{"formula": "B1 Ir2 Rh1 Y1", "sg": "P4/mmm, no. 123", "xc": "r²SCAN", "energy above hull [meV/atom]": 10, "cohesive energy [eV/atom]": 6.76, "states at Fermi level [per eV per atom]": 0.58, "unenhanced Sommerfeld coefficient [mJ/(mol K²)]": 6.80, "density [g/cm³]": 13.23, "formation energy with spin-orbit coupling [eV/atom]": -0.731}
{"formula": "CaPtP", "sg": "I41md", "xc": "r²SCAN", "energy above hull [meV/atom]": 16, "cohesive energy [eV/atom]": 4.99, "states at Fermi level [per eV per atom]": 0.31, "unenhanced Sommerfeld coefficient [mJ/(mol K²)]": 2.16, "density [g/cm³]": 7.55, "formation energy with spin-orbit coupling [eV/atom]": -1.255}
{"formula": "Al2 C2 Hf1 Nb3", "sg": "P3m1, no. 156", "xc": "r²SCAN", "energy above hull [meV/atom]": 45, "cohesive energy [eV/atom]": 6.65, "states at Fermi level [per eV per atom]": 0.37, "unenhanced Sommerfeld coefficient [mJ/(mol K²)]": 6.96, "density [g/cm³]": 7.42, "formation energy with spin-orbit coupling [eV/atom]": -0.644}
{"formula": "La4CO2S", "sg": "P2/m", "xc": "r²SCAN", "energy above hull [meV/atom]": 91, "cohesive energy [eV/atom]": 6.15, "states at Fermi level [per eV per atom]": 0.34, "unenhanced Sommerfeld coefficient [mJ/(mol K²)]": 6.48, "density [g/cm³]": 6.52}
{"formula": "Cu1 K1 S3 Y1", "sg": "P2₁/m, no. 11", "xc": "r2SCAN+rVV10", "energy above hull [meV/atom]": 89, "cohesive energy [eV/atom]": 4.58, "states at Fermi level [per eV per atom]": 0.54, "unenhanced Sommerfeld coefficient [mJ/(mol K²)]": 7.62, "density [g/cm³]": 3.27}
{"formula": "Pd5 Sc1", "sg": "Cmmm, no. 65", "xc": "r²SCAN", "energy above hull [meV/atom]": 0.0, "cohesive energy [eV/atom]": 4.70, "states at Fermi level [per eV per atom]": 0.65, "unenhanced Sommerfeld coefficient [mJ/(mol K²)]": 9.24, "density [g/cm³]": 10.35}
{"formula": "H10 Pu4 Th1", "sg": "I4/mmm, no. 139", "xc": "r²SCAN", "energy above hull [meV/atom]": 0.0, "cohesive energy [eV/atom]": 3.44, "states at Fermi level [per eV per atom]": 0.10, "unenhanced Sommerfeld coefficient [mJ/(mol K²)]": 3.8, "density [g/cm³]": 10.48, "formation energy with spin-orbit coupling [eV/atom]": -0.613}
{"formula": "VRu2P", "sg": "Cmcm", "xc": "r²SCAN", "energy above hull [meV/atom]": 98, "cohesive energy [eV/atom]": 5.67, "states at Fermi level [per eV per atom]": 0.59, "unenhanced Sommerfeld coefficient [mJ/(mol K²)]": 5.56, "density [g/cm³]": 9.02}
{"formula": "Fr2BaZn3F12", "sg": "R-3m", "xc": "r²SCAN", "energy above hull [meV/atom]": 0.0, "states at Fermi level [per eV per atom]": 0.24, "unenhanced Sommerfeld coefficient [mJ/(mol K²)]": 10.1, "density [g/cm³]": 5.54, "formation energy with spin-orbit coupling [eV/atom]": -2.701}
{"formula": "Mn1 Pd3", "sg": "P6₃/mmc, no. 194", "xc": "r²SCAN", "energy above hull [meV/atom]": 23, "cohesive energy [eV/atom]": 4.22, "states at Fermi level [per eV per atom]": 0.80, "unenhanced Sommerfeld coefficient [mJ/(mol K²)]": 7.56, "density [g/cm³]": 10.41}
{"formula": "Au6 Cu1 Pd5", "sg": "Immm, no. 71", "xc": "r²SCAN", "energy above hull [meV/atom]": 17, "cohesive energy [eV/atom]": 3.85, "states at Fermi level [per eV per atom]": 0.42, "unenhanced Sommerfeld coefficient [mJ/(mol K²)]": 12.0, "density [g/cm³]": 15.45, "formation energy with spin-orbit coupling [eV/atom]": -0.111}
{"formula": "Ag4Au3Sn", "sg": "Immm", "xc": "r²SCAN", "energy above hull [meV/atom]": 77, "cohesive energy [eV/atom]": 3.13, "states at Fermi level [per eV per atom]": 0.30, "unenhanced Sommerfeld coefficient [mJ/(mol K²)]": 5.68, "density [g/cm³]": 12.98, "formation energy with spin-orbit coupling [eV/atom]": 0.000}
{"formula": "La1 Pt5 Sn2", "sg": "Immm, no. 71", "xc": "r²SCAN", "energy above hull [meV/atom]": 149, "cohesive energy [eV/atom]": 5.52, "states at Fermi level [per eV per atom]": 0.62, "unenhanced Sommerfeld coefficient [mJ/(mol K²)]": 11.60, "density [g/cm³]": 14.05, "formation energy with spin-orbit coupling [eV/atom]": -0.630}
{"formula": "antiperovskite Sc₃InN", "sg": "Pm-3m, no. 221", "xc": "r²SCAN", "energy above hull [meV/atom]": 0.0, "cohesive energy [eV/atom]": 5.13, "states at Fermi level [per eV per atom]": 0.47, "unenhanced Sommerfeld coefficient [mJ/(mol K²)]": 5.60, "density [g/cm³]": 4.95}
{"formula": "Ag1 La1 O3", "sg": "R-3c, no. 167", "xc": "r²SCAN", "energy above hull [meV/atom]": 121, "cohesive energy [eV/atom]": 4.94, "states at Fermi level [per eV per atom]": 0.16, "unenhanced Sommerfeld coefficient [mJ/(mol K²)]": 1.90, "density [g/cm³]": 7.26}
{"formula": "Al2 Mg1 Pt2 Sc1", "sg": "P-3m1, no. 164", "xc": "r²SCAN", "energy above hull [meV/atom]": 65, "cohesive energy [eV/atom]": 5.06, "states at Fermi level [per eV per atom]": 0.44, "unenhanced Sommerfeld coefficient [mJ/(mol K²)]": 6.24, "density [g/cm³]": 8.55, "formation energy with spin-orbit coupling [eV/atom]": -0.999}
{"formula": "Sb2 Sc6 Se3 Te1", "sg": "C2/m, no. 12", "xc": "r²SCAN", "energy above hull [meV/atom]": 45, "cohesive energy [eV/atom]": 4.75, "states at Fermi level [per eV per atom]": 0.49, "unenhanced Sommerfeld coefficient [mJ/(mol K²)]": 13.7, "density [g/cm³]": 5.32, "formation energy with spin-orbit coupling [eV/atom]": -1.486}
{"formula": "Ga5 In1 Mg4", "sg": "P4/mmm, no. 123", "xc": "r²SCAN", "energy above hull [meV/atom]": 87, "cohesive energy [eV/atom]": 2.41, "states at Fermi level [per eV per atom]": 0.34, "unenhanced Sommerfeld coefficient [mJ/(mol K²)]": 8.1, "density [g/cm³]": 4.84}
{"formula": "Ga12 Y3 Zn1", "sg": "P4/mmm, no. 123", "xc": "r²SCAN", "energy above hull [meV/atom]": 95, "cohesive energy [eV/atom]": 3.35, "states at Fermi level [per eV per atom]": 0.30, "unenhanced Sommerfeld coefficient [mJ/(mol K²)]": 11.2, "density [g/cm³]": 6.50}
{"formula": "Er4 Ge4 In1 Ni2", "sg": "C2/m, no. 12", "xc": "r²SCAN", "energy above hull [meV/atom]": 0.0, "states at Fermi level [per eV per atom]": 0.28, "unenhanced Sommerfeld coefficient [mJ/(mol K²)]": 7.3, "density [g/cm³]": 9.38}
{"formula": "Y6Sb2Te3Se", "sg": "C2/m", "xc": "r2SCAN+rVV10", "energy above hull [meV/atom]": 23, "cohesive energy [eV/atom]": 5.10, "states at Fermi level [per eV per atom]": 0.37, "unenhanced Sommerfeld coefficient [mJ/(mol K²)]": 10.6, "density [g/cm³]": 6.05, "formation energy with spin-orbit coupling [eV/atom]": -1.608}
{"formula": "ZrSnSe3S", "sg": "Pmn21", "xc": "r2SCAN+rVV10", "energy above hull [meV/atom]": 96, "cohesive energy [eV/atom]": 4.41, "states at Fermi level [per eV per atom]": 0.11, "unenhanced Sommerfeld coefficient [mJ/(mol K²)]": 1.50, "density [g/cm³]": 5.14, "formation energy with spin-orbit coupling [eV/atom]": -0.965}
{"formula": "LaCu3Si2", "sg": "C2/m", "xc": "r²SCAN", "energy above hull [meV/atom]": 53, "cohesive energy [eV/atom]": 4.62, "states at Fermi level [per eV per atom]": 0.31, "unenhanced Sommerfeld coefficient [mJ/(mol K²)]": 4.44, "density [g/cm³]": 6.53}
{"formula": "Ca1 Sn2 Zn2", "sg": "P2₁/m, no. 11", "xc": "r²SCAN", "energy above hull [meV/atom]": 54, "cohesive energy [eV/atom]": 2.63, "states at Fermi level [per eV per atom]": 0.15, "unenhanced Sommerfeld coefficient [mJ/(mol K²)]": 1.75, "density [g/cm³]": 5.84, "formation energy with spin-orbit coupling [eV/atom]": -0.315}
{"formula": "Fe3Sb(PO4)6", "sg": "R3", "xc": "r2SCAN+U", "energy above hull [meV/atom]": 121, "states at Fermi level [per eV per atom]": 0.22, "unenhanced Sommerfeld coefficient [mJ/(mol K²)]": 17.7, "density [g/cm³]": 3.17, "formation energy with spin-orbit coupling [eV/atom]": -1.960}
{"formula": "Y6Co2Al", "sg": "Immm", "xc": "r²SCAN", "energy above hull [meV/atom]": 6, "cohesive energy [eV/atom]": 4.37, "states at Fermi level [per eV per atom]": 0.70, "unenhanced Sommerfeld coefficient [mJ/(mol K²)]": 14.76, "density [g/cm³]": 4.97}
{"formula": "As5 Ba2 Cu6", "sg": "I4/mmm, no. 139", "xc": "r²SCAN", "energy above hull [meV/atom]": 25, "cohesive energy [eV/atom]": 3.69, "states at Fermi level [per eV per atom]": 0.43, "unenhanced Sommerfeld coefficient [mJ/(mol K²)]": 13.1, "density [g/cm³]": 6.71}
{"formula": "S5 Sn1 Y6", "sg": "C2/m, no. 12", "xc": "r²SCAN", "energy above hull [meV/atom]": 41, "cohesive energy [eV/atom]": 5.57, "states at Fermi level [per eV per atom]": 0.36, "unenhanced Sommerfeld coefficient [mJ/(mol K²)]": 10.1, "density [g/cm³]": 4.96, "formation energy with spin-orbit coupling [eV/atom]": -2.010}
{"formula": "ZnIn2Ga2", "sg": "R-3m", "xc": "r²SCAN", "energy above hull [meV/atom]": 135, "cohesive energy [eV/atom]": 2.26, "states at Fermi level [per eV per atom]": 0.40, "unenhanced Sommerfeld coefficient [mJ/(mol K²)]": 4.75, "density [g/cm³]": 6.84}
{"formula": "Ga4 In5 Zn1", "sg": "C2/m, no. 12", "xc": "r²SCAN", "energy above hull [meV/atom]": 91, "cohesive energy [eV/atom]": 2.39, "states at Fermi level [per eV per atom]": 0.38, "unenhanced Sommerfeld coefficient [mJ/(mol K²)]": 9.1, "density [g/cm³]": 6.88}
{"formula": "Ti8MoSb2", "sg": "Immm", "xc": "r²SCAN", "energy above hull [meV/atom]": 77, "cohesive energy [eV/atom]": 4.65, "states at Fermi level [per eV per atom]": 0.63, "unenhanced Sommerfeld coefficient [mJ/(mol K²)]": 16.4, "density [g/cm³]": 6.10, "formation energy with spin-orbit coupling [eV/atom]": -0.268}
{"formula": "YNi2Ga3", "sg": "P6/mmm", "xc": "r²SCAN", "energy above hull [meV/atom]": 110, "cohesive energy [eV/atom]": 4.16, "states at Fermi level [per eV per atom]": 0.57, "unenhanced Sommerfeld coefficient [mJ/(mol K²)]": 7.98, "density [g/cm³]": 7.32}